Simulation summary

crystal, space group, method, result
TiVSnC, "P-3m1, trigonal", r²SCAN, unscreened Drude plasma energy 4.04 eV; minimum unscreened ħω_p over polarizations 2.07 eV; lowest plasmon frequency 16.84 eV; solar absorptance of an opaque sample 45 %; visible light transmittance of a 10 nm film 28 %; hyperbolic window width 0.00 eV
Hf2Se3, "C2/m, monoclinic", r²SCAN, unscreened Drude plasma energy 4.04 eV; minimum unscreened ħω_p over polarizations 3.18 eV; lowest plasmon frequency 19.95 eV; plasmonic quality factor −ε1/ε2 at 633 nm 0.13; solar absorptance of an opaque sample 54 %; visible light transmittance of a 10 nm film 63 %
Fe2CoInN, "P4/mmm, tetragonal", r²SCAN, unscreened Drude plasma energy 3.32 eV; minimum unscreened ħω_p over polarizations 2.87 eV; lowest plasmon frequency 15.23 eV; solar absorptance of an opaque sample 50 %; visible light transmittance of a 10 nm film 28 %; hyperbolic window width 0.00 eV
Sc3HfZr4, "Pmm2, orthorhombic", r²SCAN, unscreened Drude plasma energy 3.12 eV; minimum unscreened ħω_p over polarizations 2.44 eV; lowest plasmon frequency 15.13 eV; solar absorptance of an opaque sample 43 %; visible light transmittance of a 10 nm film 21 %; hyperbolic window width 0.00 eV
Ca2Rh2Sn3, C2/m, r²SCAN, unscreened Drude plasma energy 3.88 eV; minimum unscreened ħω_p over polarizations 3.45 eV; lowest plasmon frequency 13.32 eV; solar absorptance of an opaque sample 48 %; visible light transmittance of a 10 nm film 31 %; hyperbolic window width 0.00 eV
Ba3Cu2Sn4, "C2/m, monoclinic", r²SCAN, unscreened Drude plasma energy 2.62 eV; minimum unscreened ħω_p over polarizations 1.37 eV; lowest plasmon frequency 10.43 eV; solar absorptance of an opaque sample 57 %; visible light transmittance of a 10 nm film 43 %; hyperbolic window width 0.00 eV
ordered YAs0.5P0.5, "P4/mmm, tetragonal", r²SCAN, unscreened Drude plasma energy 1.57 eV; minimum unscreened ħω_p over polarizations 1.52 eV; lowest plasmon frequency 10.92 eV; solar absorptance of an opaque sample 63 %; visible light transmittance of a 10 nm film 41 %; hyperbolic window width 0.00 eV
Gd4C2Br3, "Pnma, orthorhombic", r²SCAN, unscreened Drude plasma energy 1.96 eV; minimum unscreened ħω_p over polarizations 0.04 eV; lowest plasmon frequency 16.56 eV; solar absorptance of an opaque sample 74 %; visible light transmittance of a 10 nm film 64 %; hyperbolic window width 0.61 eV